compound  symmetry  theory  cell volume [Å³]  number of atoms in the cell
Tl2K2Se3S  Fmm2  PET-OMAD-S (machine-learned potential)  886.6  32